Calculated properties

ThMgAsN in R-3m by r²SCAN → distance between the nearest thorium and nitrogen atoms 2.32 angstrom, distance between the nearest magnesium and arsenic atoms 2.55 angstrom
Cu2Au13 in P-1 by r²SCAN → distance between the nearest copper and gold atoms 2.79 angstrom, minimum Au–Au interatomic distance 2.81 angstrom